1. CsTlSiSe2S (space group C2/m, monoclinic): r²SCAN+rVV10 energy above hull 0.0 meV/atom, cohesive energy 3.68 eV/atom, density 4.84 g/cm³, formation energy with spin-orbit coupling -0.919 eV/atom
2. Y6WSe12 (space group R-3): PET-OMAD-S (machine-learned potential) lowest optical phonon at the zone centre (negative if imaginary) -57.79 cm⁻¹
3. CsK2Br3 (space group P-3m1): DFT-PBEsol lowest optical phonon at the zone centre (negative if imaginary) 45.19 cm⁻¹
4. Ca5Se4S (space group Immm, orthorhombic), for T = 600 K: r²SCAN+rVV10 median free path (heat carriers) 22 nm, median speed (heat carriers) 2.7 km/s, median lifetime (heat carriers) 8.2 ps
5. CaMn2Sb2 (space group P21/m): DFT-PBEsol volume 21 Å³ per atom
6. V5Ni (space group Cmmm, orthorhombic), under 1.5 GPa: MEAM (force field) lowest optical phonon at the zone centre (negative if imaginary) 122.1 cm⁻¹
7. PdPt14Ga (space group Amm2, orthorhombic): DFT (r2SCAN) electrons per atom (filled shells, Pd 4d) 9.3, band centre from the Fermi level (filled shells, Pd 4d) -2.94 eV, electrons per atom (filled shells, Pt 5d) 8.9, band centre from the Fermi level (filled shells, Pt 5d) -3.37 eV, electrons per atom (filled shells, Ga 4s) 1.2, band centre from the Fermi level (filled shells, Ga 4s) -7.57 eV
8. WVO4 (space group Pmn21), (010) surface, 9.4 Å film: HSE12s density of states within about 0.2 eV of the Fermi level 0.264 states/eV per atom, spin polarisation near the Fermi level 71.69 %, largest spin moment on one atom 1.610 μB